DFT results

| compound | symmetry | functional | result |
|---|---|---|---|
| trigonal Ta4W5 | #164 | HSE06 | conventional cell volume (9 atoms) 149.9 Å³ |
| Li2AuSb | F-43m | LDA | cell volume V 270.7 Å³; number of formula units Z 4 |